Simulation summary

Compound	Space group	Case	Method	Cell volume per atom [Å³/atom]
Ba3MgZn	Cmcm	-	r²SCAN	43
ZrPd3In2	P-3m1	-	r²SCAN	18
HfTiNbCu	P4mm	-	vdW-DF3-opt1	17
Cu5Sb2	Ibam	-	r²SCAN	15
Pb5MgSe3Te3	P3m1	-	GGA-PBEsol	29
Ir4Sn7Pb	P-43m	-	GGA-PBEsol	22
TaNiRhGa	I-4m2	-	r²SCAN	14
CdBe4S2Se3	Imm2	uniaxial strain ∥ [010]: +3%	SCAN+rVV10	18